Simulation summary

## RbGeBr₃ (R3m)
r2SCAN+rVV10 results
largest principal effective mass of holes: 0.12 m_e
separation ΔE between the top valence band and the next lower band at the hole band edge: 2.42 eV
smallest splitting between the lowest and next conduction bands near the conduction band minimum: 0.05 eV
closest approach in energy of the top valence band to the next lower band around the VBM: 2.32 eV
abs(E_c↑ − E_c↓): 0.00 eV
magnitude of the exchange splitting of the valence band edge: 0.00 eV

## SrPdN (P4₂/mmc)
PBEsol results
electrical resistivity at 300 K: 5.5 micro-ohm cm

## CsLiWO₄ (Cc)
r2SCAN results
remark: without LO-TO splitting
highest Γ-point phonon frequency: 975 1/cm

## HgCdSiTe4 (I-4)
r2SCAN results
net magnetic moment μ: 0.00 Bohr magnetons per atom

## layered LiRhO2 (R-3m)
PBEsol results
static k value: 23.1

## FeOCl·2H₂O (C2/c)
r2SCAN+rVV10 results
formation energy from the elements: -1.14 eV/atom

## CsSnBrCl₂ (P4/mbm)
r2SCAN+rVV10 results
density ρ: 3.88 g/cm³
decomposition energy (negative if stable): 14 meV/atom
cohesion energy: 3.26 eV/atom

## Pa₂OsAs (R3̄m)
r2SCAN results
G: 35.6 GPa
Young's modulus: 97.7 GPa